Simulation summary

compound & symmetry & case & method & remark & result \\
\hline
Ba$_{8}$P$_{4}$SO & C2/m & - & HSE06 hybrid DFT & - & formation energy -1.44 eV per atom \\
Ga$_{4}$Al$_{3}$N$_{3}$As$_{4}$ & Imm2 & - & HSE06 hybrid DFT & - & calculated band gap 0.71 eV \\
CFTS(110) surface & P-42m & terminated by half a layer of Cu over S & r2SCAN meta-GGA & - & moment within spheres of topmost atoms (Fe) 3.37 μB \\
Ni$_{2}$V$_{4}$O$_{9}$ & Cc & - & HSE06 hybrid DFT & - & electronic permittivity 6.09; lowest optical vibration at Γ 105 cm⁻¹; highest vibration at Γ, with the longitudinal shift 835 cm⁻¹; largest principal Born charge of V 6.60 e; largest principal refractive index 2.52 \\
SrMgPt$_{2}$Al & I-4m2 & - & SevenNet-0 (machine-learned potential) & without LO-TO splitting & highest zone-center phonon frequency 274 cm⁻¹ \\
Ag3InGa2Se6 & I-4 & holes & r2SCAN with spin–orbit coupling & The undoped crystal's own electrons and holes change the coefficient by 10 μV/K or more up to 10¹⁹ per cm³ at 900 K, and the second set's often at heavier doping and lower temperature too. Those values, of which some even have their sign reversed, hang on the gap, and on giving electrons and holes the same relaxation time. r2SCAN usually makes a gap too narrow. HSE06 gives these bands a gap of 1.21 eV & Seebeck coefficient at 900 K (doping 1e+18 per cm³) -3 μV/K; Seebeck coefficient at 900 K (doping 1e+19 per cm³) 461 μV/K; Seebeck coefficient at 900 K (doping 1e+20 per cm³) 290 μV/K; Seebeck coefficient at 900 K (doping 1e+21 per cm³) 128 μV/K \\
C12H7Cl2NO6 & Pc & - & r2SCAN+rVV10 shifted to the HSE06 gap & - & calculated onset above band gap 0.07 eV; onset of direct absorption at 10 per μm 3.48 eV; direct absorption at 589 nm 0.00 per μm; efficiency of an ideal solar cell 0.5 μm thick by direct absorption 9.4 % \\
NaAlGeSe$_{3}$ & P2$_{1}$/m & - & r2SCAN+rVV10 shifted to the HSE06 gap & - & calculated onset above band gap 0.24 eV; onset of direct absorption at 10 per μm 2.45 eV; direct absorption at 589 nm 2.7 per μm; efficiency of an ideal solar cell 0.5 μm thick by direct absorption 21.9 % \\